Calculated properties

[r²SCAN] ScHf2ZnN (P4/mmm, #123): DOS at E_F with SOC = 0.42 per eV per atom, cohesive energy including spin-orbit coupling = 5.38 eV per atom
[r²SCAN] Ac2AgOsO8 (P-1): DOS at E_F with SOC = 0.20 per eV per atom
[r²SCAN] MgIrCuIn (F-43m, #216): DOS at E_F with SOC = 0.39 per eV per atom
[r²SCAN] BaIrAl3 (Pm-3m, #221): DOS at E_F with SOC = 0.18 per eV per atom
[r²SCAN] Hf3Fe5P4 (Pm, #6): DOS at E_F with SOC = 0.41 per eV per atom, cohesive energy including spin-orbit coupling = 5.33 eV per atom
[r²SCAN] Mn2Co2RhPtAl2 (P-4m2, #115): DOS at E_F with SOC = 0.30 per eV per atom, cohesive energy including spin-orbit coupling = 4.80 eV per atom
[r²SCAN] BiNbSe2 (R-3m, #166): DOS at E_F with SOC = 0.63 per eV per atom
[r2SCAN+rVV10] Ba4AlSb4 (P4_2/nmc, #137): DOS at E_F with SOC = 0.57 per eV per atom
[r²SCAN] Hf4FeSi (P4/mcc, #124): DOS at E_F with SOC = 0.56 per eV per atom, cohesive energy including spin-orbit coupling = 5.94 eV per atom
[r²SCAN] Y4Ir3Au (P4/mmm, #123): DOS at E_F with SOC = 0.48 per eV per atom
[r²SCAN] Fe4Ir5Ga (P4/mmm, #123): DOS at E_F with SOC = 0.29 per eV per atom
[r²SCAN] ordered Hf0.2Zr0.8Co (P4/mmm, #123): DOS at E_F with SOC = 0.50 per eV per atom, cohesive energy including spin-orbit coupling = 5.49 eV per atom
[r²SCAN] Ni4PtSn (P6/mmm, #191): DOS at E_F with SOC = 1.13 per eV per atom
[r²SCAN] Pd7Bi2SbAs2 (I4/mmm): DOS at E_F with SOC = 0.46 per eV per atom
[r²SCAN] L10 PdAu (P4/mmm, #123): DOS at E_F with SOC = 0.53 per eV per atom
[r²SCAN] SrMg2IrGa (P4/mmm, #123): DOS at E_F with SOC = 0.31 per eV per atom
[r2SCAN+rVV10] InSnTe2 (R-3m, #166): DOS at E_F with SOC = 0.43 per eV per atom
[r²SCAN] Ta5Mn4P4 (I4/m, #87): DOS at E_F with SOC = 0.50 per eV per atom, cohesive energy including spin-orbit coupling = 5.64 eV per atom
[r²SCAN] Hf4Ir7Ge6 (Im-3m, #229): DOS at E_F with SOC = 0.20 per eV per atom
[r²SCAN] Au6Ge2Sb (C2/m, #12): DOS at E_F with SOC = 0.36 per eV per atom
[r²SCAN] Cu2Au3Zn4 (C2/m): DOS at E_F with SOC = 0.28 per eV per atom
[r²SCAN] Mg5PdPt4 (P4/mmm, #123): DOS at E_F with SOC = 0.20 per eV per atom
[r²SCAN] YMgAu4 (C2/m): DOS at E_F with SOC = 0.38 per eV per atom
[r²SCAN] Fe3Rh2Ir3 (Pmmm, #47): DOS at E_F with SOC = 0.85 per eV per atom, cohesive energy including spin-orbit coupling = 5.55 eV per atom